{"compound": "HfTi3", "space_group": "P63/mmc", "method": "DFT (PBEsol)", "magnetic moment [μB per formula unit]": 0.00}
{"compound": "NaLi2MoO4", "space_group": "I-42m", "method": "hybrid DFT (HSE06)", "remark": "another spin order may be lower", "magnetic moment [μB per formula unit]": 1.00}
{"compound": "Rh-Sn compound RhSn3", "space_group": "Cmce, orthorhombic", "method": "DFT (r2SCAN)", "magnetic moment [μB per formula unit]": 0.00}
{"compound": "Na3SeS2", "space_group": "P-62m", "method": "r2SCAN+rVV10", "magnetic moment [μB per formula unit]": 0.00}
{"compound": "Ta-V-Re compound TaVRe", "space_group": "I4mm, tetragonal", "method": "DFT (r2SCAN)", "magnetic moment [μB per formula unit]": 0.00}
{"compound": "A15 Ti3Pd", "method": "DFT (r2SCAN)", "magnetic moment [μB per formula unit]": 0.51}
{"compound": "tantalum bismuth oxide Ta2Bi2O", "space_group": "P-1, triclinic", "method": "r2SCAN+rVV10", "magnetic moment [μB per formula unit]": 0.00}
{"compound": "RbBa4B3N6", "space_group": "Im-3m, cubic", "method": "DFT (r2SCAN)", "magnetic moment [μB per formula unit]": 0.00}
{"compound": "PbSeO3", "space_group": "P21/m", "method": "r2SCAN+rVV10", "magnetic moment [μB per formula unit]": 0.00}
{"compound": "MnFeCo2Pt4", "space_group": "Pmm2", "method": "DFT (r2SCAN)", "remark": "another spin order may be lower", "magnetic moment [μB per formula unit]": 12.11}
{"compound": "Na-La-Ni compound NaLaNi", "space_group": "P-3m1, trigonal", "method": "DFT (r2SCAN)", "magnetic moment [μB per formula unit]": 0.00}
{"compound": "cubic double perovskite barium magnesium tungstate", "method": "DFT (r2SCAN)", "magnetic moment [μB per formula unit]": 0.00}